Simulation summary

We ran r2SCAN+rVV10 on C14H10N2O6V (P-1) and found that its onset of opposite-spin states below the top of the valence band is 1.10 eV and its onset of opposite-spin states above the bottom of the conduction band is 0.14 eV. We ran r2SCAN+rVV10 on Na3Np2PuSe6 (C2/m) and found that its onset of opposite-spin states below the top of the valence band is 1.63 eV and its onset of opposite-spin states above the bottom of the conduction band is 0.80 eV. When monoclinic CaGe2VO7 (C2, No. 5) is calculated with r2SCAN+U, the onset of opposite-spin states below the top of the valence band is 1.15 eV and the onset of opposite-spin states above the bottom of the conduction band is 0.81 eV.